Simulation summary

europium zirconium sulfide (EuZrS3) (space group No. 62), at 600 K; r²SCAN; wavenumber below which vibrational modes carry 50% of the heat current 48 cm⁻¹; wavenumber below which vibrational modes carry 90% of the heat current 183 cm⁻¹
Bi3IrO7 (space group Cmcm); r²SCAN; E_f -1.14 eV/atom
trinickel silicide (space group No. 221); r²SCAN; volumetric expansion from zero-point vibrations relative to the static lattice 0.60 % of volume; equilibrium volume at 300 K 10.52 Å^3/atom; crystal density (300 K) 8.05 g/cm^3; static bulk modulus 240 GPa; bulk modulus B at 0 K 234 GPa; bulk modulus B at 300 K 228 GPa [measured: density = 7.9 g/cm³ (cubic)]
Sr2CuSbP (space group No. 36), 121Sb Mössbauer spectrum; r2SCAN+rVV10; isomeric shift of Sb referred to InSb 0.58 mm/s; e²qQ for Sb -11.82 mm/s; EFG V_zz (Sb) 27.0 ×10²¹ V/m²; electric field gradient asymmetry η at the antimony nucleus 0.50
InAsS4 (space group No. 82); r2SCAN+rVV10; ΔE(VB1–VB2) 0.26 eV
C8H8HoNO9 (space group No. 2); HSE06 (remark: 4f levels left out); calculated smallest direct band-gap energy E_g,dir 3.92 eV
Rb2BeSiO4 (space group F-43m), (111) surface; r²SCAN (remark: may be polar); specific surface energy 0.60 J/m^2
copper magnesium manganese oxide (Cu2MgMn2O6) (space group No. 12); r2SCAN+U; density 4.70 g/cm^3; formation energy with respect to competing phases 57 meV/atom
KPdPS4 (space group No. 136); r2SCAN+rVV10; mean vibrational wavenumber of the K sublattice 99 cm⁻¹; mean vibrational wavenumber of the Pd sublattice 150 cm⁻¹; mean vibrational wavenumber of the P sublattice 412 cm⁻¹; mean vibrational wavenumber of the S sublattice 251 cm⁻¹
AgInTe2 (space group I-42d), (110) surface, ending in AgInTe2 over AgInTe2; r2SCAN+rVV10; isotropic surface stress f (tensile positive) 0.5 N/m
Sb2S2Te (space group No. 160); vdW-DF2; volume 30.5 Å^3/atom
BaTiO3 (space group R-3); HSE06; calculated lowest direct bandgap 5.292 eV [measured: BaTiO3 (P4mm): smallest direct gap = 3.05 eV (298 K, optical absorption)]
magnesium beryllium cadmium telluride (Mg4BeCdTe6) (space group No. 8); GGA-PBEsol; ⟨ε_∞⟩ 6.367; n_∞ (orientational average) 2.523
lanthanum manganese germanide (LaMn2Ge2) (space group No. 139); r²SCAN; phonon free energy F_ph(50 K) 28 meV/atom; phonon free energy F_ph(100 K) 24 meV/atom; phonon free energy F_ph(200 K) 5 meV/atom; phonon free energy F_ph(298 K) -26 meV/atom; phonon free energy F_ph(600 K) -165 meV/atom; phonon free energy F_ph(1000 K) -407 meV/atom
lithium vanadium nitride (Li4VN3) (space group No. 73); r²SCAN; E_f -0.99 eV/atom
intermetallic CoPt (space group No. 63); r²SCAN; Fermi-level density of states 0.61 per eV per atom